Formula	Space group	System	Method	Remark	E_surf [J/m²]
LaPdAuSn2	P4/nmm	(100)-oriented surface, slab thickness = 4.6 Å	HSE12	doubtful: it includes the strain energy of another functional's geometry	0.97
BaSrZnP2	Cmc21	(021)-oriented surface	r2SCAN+rVV10	-	0.85